Task: estimate the DFT (PBEsol) result for BeMg₂Te₂Se (Cm, #8).
Answer: average distance from the Mg site to its 4 nearest neighbors 2.672 Å